DFT results

Calculations on HfZrTa2Se8 in P2/m with r2SCAN+D3(BJ) yield a cell volume V of 281.7 Å³, a number of formula units Z of 1 and a volume per atom of 23.48 Å³.

Calculations on MnCa3Li5N6 in R3, rhombohedral with r²SCAN yield a cell volume V (hexagonal axes) of 525.6 Å³, a number of atoms in the cell of 45 and a volume per atom of 11.68 Å³.

Calculations on Nb2Pb2O7 in C2/m, monoclinic with GGA-PBEsol yield a cell volume V of 325.2 Å³ and a number of formula units Z of 2.

With GGA-PBEsol, we obtain for VTaGe in P4/nmm, tetragonal a cell volume V (Z = 2) of 90.01 Å³.

With PET-OMat-S (machine-learned potential), we obtain for VZnO3 in Cmcm, orthorhombic a cell volume V (Z = 4) of 292.5 Å³.

With HSE06, we obtain for GaAl3P2As2 in Amm2 a cell volume V of 346.9 Å³ and a number of formula units Z of 2.

Calculations on InTi5 in Cmmm, orthorhombic with r²SCAN yield a cell volume V (12 atoms) of 214.5 Å³.

Calculations on BaAgCuAs2 in I-4m2 with r2SCAN+SOC yield a cell volume V (Z = 2) of 219.7 Å³.

Calculations on CdCN2 in I-42d with PET-OMAD-S (machine-learned potential) yield a cell volume V of 529.9 Å³ and a number of formula units Z of 8.

With r²SCAN, we obtain for Ga2MgGe2O8 in P-1, triclinic a cell volume V of 152.8 Å³ and a number of atoms in the cell of 13.

With PET-OMAD-S (machine-learned potential), we obtain for Pb3NBi in P63/mmc, hexagonal a cell volume V (Z = 2) of 254.1 Å³.

With r²SCAN, we obtain for Tl3PS4 in Cmcm, orthorhombic a cell volume V (32 atoms) of 879.4 Å³.

With r²SCAN, we obtain for Ni8GeSi2 in Immm a cell volume V of 242.9 Å³ and a number of atoms in the cell of 22.

With r²SCAN, we obtain for SnNi2Y2 in Immm, orthorhombic a cell volume V of 198.4 Å³ and a number of atoms in the cell of 10.

With GGA-PBEsol, we obtain for Ga3PtV4 in P-4m2, tetragonal a cell volume V of 109.5 Å³, a number of atoms in the cell of 8 and a volume per atom of 13.69 Å³.

With SevenNet-l3i5 (machine-learned potential), we obtain for stannite Cu2CdSnSe4 in I-42m a cell volume V (16 atoms) of 406.0 Å³.